Computed values

r²SCAN predicts that LaY₂Ge₄ (Immm, No. 71) has an avg. Bader charge (La) of 1.40 e, an avg. Bader charge (Y) of 1.56 e and an avg. Bader charge (Ge) of -1.13 e. r2SCAN+rVV10 gives Fm-3m Cu(100) on I4/mmm Ba4Sb2O(001) (remark: this method failed a lab check: work of separation) a work of separation (WoS) of 1.06 J m-2. r²SCAN gives Sr₃Mg₂In₉ (Immm, No. 71) a density of 5.79 g/cc, a formation energy with respect to competing phases of 13 meV/atom, an atomization energy per atom of 2.61 eV per atom and a N(EF) of 0.40 per eV per atom. HSE predicts that Nb₄Ru₅Cu (C2/m, No. 12) has a density of states within about 0.2 eV of the Fermi energy of 0.293 states/eV per atom. r²SCAN predicts that Ba₂GaAl₄Si₃ (P4̄m2, No. 115) has a plasma frequency ωp of 5.00 eV, an rms Fermi velocity ⟨v_F²⟩^(1/2) of 8.06 ×10⁵ m/s, a λ × ρ0 of 17.7 ×10⁻¹⁶ Ω m², a min. plasma freq. of 1.54 eV, a ħω_p (max) of 6.02 eV and a resistivity × MFP along the best axis of 12.5 ×10⁻¹⁶ Ω m². Boltzmann equation in r2SCAN gives In₃GaN₄ (Cm, No. 8) a relative coherence contribution to the lattice thermal conductivity at 300 K (r2SCAN) of 0.11 %, a max-to-min anisotropy ratio of the phonon thermal conductivity at 300 K from r²SCAN BTE calculations of 1.20, a lattice contribution to the thermal conductivity along the least conducting axis at 300 K, calculated by solving the BTE with the r²SCAN functional of 52.48 W/m·K, a mode-averaged phonon linewidth normalized by frequency at 300 K with the r2SCAN meta-GGA of 0.3 % and an average κL at 300 K (BTE, r2SCAN) of 57.31 W/m·K. MACE-MPA-0 (machine-learned potential) gives Sc₂ZnAl₃ (P6₃/mmc, No. 194) a modulus of rigidity (Hill average) of 64.64 GPa, a Hill-averaged Young's modulus of 157.0 GPa, a C11 of 180.3 GPa, a C12 of 43.17 GPa, a C13 of 50.17 GPa and a C33 of 176.3 GPa. r²SCAN gives InGaTe₂ (I4/mcm, No. 140) (ε_[100] = -1.5%, uniaxial) (remark: doubtful: differences from other cells or methods may come from unequal k-meshes, smearings or other settings; without LO-TO splitting) an ω_max(Γ) of 229 1/cm. the Boltzmann equation for a metal (r2SCAN, scaled by Ziman's formula, with PBEsol's spin-orbit correction) gives Y2W2C3 (C2/m) a r2SCAN Ziman electron-phonon resistivity at 77 K, SOC-corrected where applicable of 2.64 μΩ·cm. GGA-PBEsol gives Bi₃Sb₅O₁₄ (P1, No. 1) (remark: doubtful) an orientationally averaged effective hole mass (harmonic average) of 7.133 m0. r²SCAN predicts that Cs₂Pb₂Si₂O₇ (P3̄m1, No. 164) has an energy separation between the two highest valence bands of 0.00 eV. r2SCAN+U+rVV10 gives KFe2PdCl8 (C2/m) an electron DOS effective mass of 16 m0, a NC (300 K) of 1.7e+21 per cm³, a splitting between the lowest CB and the next like-spin CB of 0.00 eV, an effective hole mass of 3.8 m0, a hole DOS effective mass of 7.4 m0 and a valence band effective density of states Nv at 300 K of 5e+20 per cm³. r2SCAN+rVV10 gives Rb2TeBr4F2 (C2/m) a hole effective mass along the b axis of 0.58 m0 and a valence-band hole effective mass at an angle of 3° to c of 24 m0. SOGGA predicts that RhCoP (P4/nmm, No. 129) has an E_f of -0.8 eV per atom. r²SCAN gives CaTe3O8 (C2/c) a stiffness matrix element C44 of 47.3 GPa, a stiffness matrix element C55 of 52.6 GPa, a stiffness matrix element C66 of 42.2 GPa, a stiffness matrix element C15 of -20.2 GPa, a stiffness matrix element C25 of 0.6 GPa and a stiffness matrix element C35 of 33.5 GPa. GGA-PBEsol gives Fr₂Rb₂Ag₄TeSe₃ (Cm, No. 8) an E_f of -0.6 eV per atom.